Simulation summary

When LaMnFeCrN4 in Pmm2, orthorhombic is calculated with r2SCAN+rVV10, the density is 6.80 g/cm³, the energy above the lowest-energy combination of other phases is 109 meV/atom, the cohesive energy (E_coh) is 5.27 eV/atom and the electronic DOS g(E_F) is 0.28 per eV per atom.
Experimentally, ZrP (P63/mmc) has a density of 5.57 g/cm³ (β, X-ray). When hexagonal ZrP in P63/mmc is calculated with r2SCAN meta-GGA, the density is 5.42 g/cm³, the energy above the lowest-energy combination of other phases is -266 meV/atom, the cohesive energy (E_coh) is 6.10 eV/atom and the electronic DOS g(E_F) is 0.31 per eV per atom.
We ran r2SCAN meta-GGA on Ba4Be4Ge19 in I-43m, cubic and found that its density is 5.70 g/cm³, its energy above the lowest-energy combination of other phases is -5 meV/atom and its cohesive energy (E_coh) is 3.88 eV/atom.
When ScCu4In in F-43m, cubic is calculated with r2SCAN meta-GGA, the density is 7.97 g/cm³, the energy above the lowest-energy combination of other phases is -62 meV/atom, the cohesive energy (E_coh) is 3.97 eV/atom and the electronic DOS g(E_F) is 0.07 per eV per atom.
Measurements on HgO (Pnma) find a density of 11.14 g/cm³ (298 K). When HgO in R3m, rhombohedral is calculated with r2SCAN meta-GGA, the density is 10.39 g/cm³, the mean nearest-neighbor separation is 2.222 Å, the lattice parameter along the a axis is 3.801 Å, the cell parameter along the c axis is 41.50 Å and the ⟨d⟩ from the Hg site to its 4 NNs is 2.272 Å.
When Ti8O13 in C2/m, monoclinic (spin polarization neglected) is calculated with r2SCAN meta-GGA, the density is 4.34 g/cm³, the cohesive energy (E_coh) is 6.75 eV/atom and the electronic DOS g(E_F) is 0.425 per eV per atom.
We ran r2SCAN meta-GGA on Tl2HgSnTe4 in I-42m and found that its density is 7.58 g/cm³, its energy above the lowest-energy combination of other phases is -6 meV/atom and its cohesive energy (E_coh) is 2.42 eV/atom.
We ran r2SCAN+rVV10 on a-Si-Ti-Zn-O (cation ratio Si:Ti:Zn = 75:19:6) (remark: a learned potential made the glass) and found that its density is 2.577 g/cm³, its Young's modulus E is 66.833 GPa, its average cation coordination is 4.123, its average bond distance is 1.688 Å and its ΔE_form is -2.955 eV/atom.
When amorphous Ge14Ag12Te55Se19 is calculated with r2SCAN+rVV10 (remark: a learned potential made the glass), the density is 5.795 g/cm³, the Young's modulus E is 24.861 GPa, the average number of nearest neighbors per atom is 3.063, the average bond distance is 2.717 Å and the ΔE_form is 0.021 eV/atom.
When Ba2FeReO6 in I4/mmm, tetragonal is calculated with r2SCAN+U, the density is 7.59 g/cm³.
When amorphous Nb63Si24La13 oxide is calculated with r2SCAN+rVV10 (remark: a learned potential made the glass), the density is 4.11 g/cm³.
When Zn3O2(CO3) in Pbam, orthorhombic is calculated with r2SCAN+rVV10, the density is 5.37 g/cm³, the energy above the lowest-energy combination of other phases is 58 meV/atom and the cohesive energy (E_coh) is 4.58 eV/atom.
When amorphous Ti47Si31Nb22 oxide is calculated with r2SCAN+rVV10 (remark: a learned potential made the glass), the density is 3.42 g/cm³.
When Ca3Ag4Zn4 in C2/m is calculated with r2SCAN meta-GGA, the density is 5.68 g/cm³.
We ran r2SCAN meta-GGA on Sc4RuCu3 in Im-3m and found that its density is 5.85 g/cm³, its energy above the lowest-energy combination of other phases is 19 meV/atom, its cohesive energy (E_coh) is 4.62 eV/atom and its electronic DOS g(E_F) is 0.65 per eV per atom.
When La3Au2 in I4/mmm is calculated with DFT (PBEsol), the density is 9.954 g/cm³, the mean nearest-neighbor separation is 3.164 Å, the lattice parameter along the a axis is 3.773 Å and the ⟨d⟩ from the Au site to its 8 NNs is 3.206 Å.